Calculated properties

[r²SCAN+U+rVV10] Bi2NiO6 in P42/mnm, #136: shear modulus = 65 GPa, Young's modulus = 171 GPa
[r²SCAN+rVV10] Si0.57Sr0.35Al0.08O0.873N0.491 glass (remark: a learned potential made the glass): electronic dielectric constant = 3.11, static dielectric constant = 9.85
[DFT (PBEsol)] Cu4Al in P213, #198, +3% biaxial strain in the (001) plane, other dimensions held: mean in-plane stress, positive in tension = 8.006 GPa
[r²SCAN+rVV10] Y4CoAt5 in C2/m, #12: volume = 35 Å³/atom
[DFT (r2SCAN)] Sr2Ag2IrO6 in C2/m, #12: sizes of spin moments (with spin-orbit coupling, Ir) = 1.01 μB
[DFT (r2SCAN)] La3Zn3In2 in Cmcm, #63: mean Bader charge (La) = 1.29 e, mean Bader charge (Zn) = -0.73 e, mean Bader charge (In) = -0.84 e
[PET-OMAD-S (machine-learned potential)] Y2SiSe in P4/mmm (remark: without LO-TO splitting): highest zone-center phonon frequency = 274 cm-1
[r²SCAN with HSE06 band edges] PbUO2(SeO3)2 in Pmc21, #26, O self-interstitial (O_i), in the growth that favours it most (remark: further charges may be stable): formation energy with Fermi level in mid gap = 1.27 eV
[HSE06 + SOC] Bi2Se2S in Immm, #71: undoped Seebeck coefficient (a, 300 K) = -118 μV/K, undoped Seebeck coefficient (a, 600 K) = -55 μV/K, undoped Seebeck coefficient (a, 900 K) = -28 μV/K, undoped Seebeck coefficient (b, 300 K) = -21 μV/K, undoped Seebeck coefficient (b, 600 K) = -27 μV/K, undoped Seebeck coefficient (b, 900 K) = -66 μV/K
[DFT (r2SCAN)] ZrCu4Al8 in I4/mmm: electrons per atom (filled shells, Zr 4d) = 3.4, band centre from the Fermi level (filled shells, Zr 4d) = -2.40 eV, electrons per atom (filled shells, Cu 3d) = 9.7, band centre from the Fermi level (filled shells, Cu 3d) = -4.65 eV, electrons per atom (filled shells, Al 3p) = 2.4, band centre from the Fermi level (filled shells, Al 3p) = -4.65 eV
[DFT (r2SCAN)] La2Ir2Al in C2/c, #15: quadrupole coupling size (Al) = 7.53 MHz, highest NQR line (Al) = 2.18 MHz
[mBEEF] CdY2Ag in P4/mmm, #123, +1.2% biaxial strain in the (001) plane: volume = 25 Å³/atom
[DFT (r2SCAN)] SrYGa3 in Cmcm, #63: interband ε2 (0.5 eV) = 22, interband ε2 (0.75 eV) = 16, interband ε2 (1 eV) = 24, interband ε2 (1.25 eV) = 23, interband ε2 (1.5 eV) = 18, interband ε2 (2 eV) = 18
[optB88-vdW] millerite (NiS) in R3m, #160: net magnetic moment = 0.0 μB/atom
[r²SCAN+U] Ba2BiNiO6 in Fm-3m, #225: sizes of spin moments (with spin-orbit coupling, Ni) = 1.34 μB, net spin moment (with spin-orbit coupling) = 1.00 μB per formula unit
[DFT (PBEsol)] Ta2Ti4C3N3 in P3m1, #156: phonon-limited resistivity at 300 K = 40 μΩ cm